Calculated properties

Formula; Space group; Case; Theory; Result
RbB4N4; P-6m2; -; r2SCAN, from the optical spectrum; Drude plasma energy ħω_p 2.43 eV
Rb3Li2HgF9; P-3m1; -; r2SCAN meta-GGA; "calculated minimum direct band gap 0.47 eV; calculated band gap including spin-orbit coupling 0.38 eV"
HfSnSe2Te2; C2/m; -; DFT (PBEsol); softest optical mode frequency at q = 0 (negative if unstable) 31.67 cm-1
CsAuBr4; P21/c; -; r2SCAN+rVV10; "E_above_hull 0.0 meV atom⁻¹; cohesive energy 2.64 eV per atom; ρ_calc 5.12 g/cc; heat of formation with spin-orbit effects included -0.884 eV per atom"
HfCoGe; Pnma; +1% uniaxial strain along [010]; DFT (PBEsol); "density of states within about 0.4 eV of the Fermi energy 0.709 states/eV per atom; strain energy per atom 0.855 meV atom⁻¹; uniaxial stress (tension positive) 1.812 GPa"
CoRh2Se4; C2/m; -; MGGAC; magnetic moment per atom 0.43 μ_B/atom
Ca3Al3N5; P-1; -; r2SCAN meta-GGA; "modulus of rigidity 65 GPa; modulus of elasticity in tension 165 GPa"
Ni8O7; P-3m1; -; r2SCAN meta-GGA; cell volume per atom 9.2 Å3/atom